First-principles data

According to r2SCAN+rVV10, CrAsTe₃ in Pmc2₁ has a largest atom-resolved magnetic moment of 3.21 μ_B, a μ0M of 0.00 T and a magnetic energy difference ΔE = E_other − EFM (lowest-energy other order) of -1 meV per magnetic atom. According to r2SCAN, KCu2H3O2(SeO4)2 in C2/m (remark: the magnetic order is undecided) has a largest atom-resolved magnetic moment of 0.72 μ_B, a μ0M of 0.11 T and a magnetic energy difference ΔE = E_other − EFM (lowest-energy other order) of 0.0 meV per magnetic atom. According to r2SCAN, LiSc₂NiSi₂ in P6̄2m (remark: the magnetic order is undecided) has a largest atom-resolved magnetic moment of 0.28 μ_B, a μ0M of 0.05 T, an absolute DOS spin polarization at EF of 1 % and a magnetic energy difference ΔE = E_other − EFM (lowest-energy other order) of 2 meV per magnetic atom. According to HSE06, Sr₃Fe₂TeO₉ in P3̄c1 has a largest atom-resolved magnetic moment of 3.89 μ_B, a μ0M of 0.00 T and a magnetic energy difference ΔE = E_other − EFM (lowest-energy other order) of -221 meV per magnetic atom.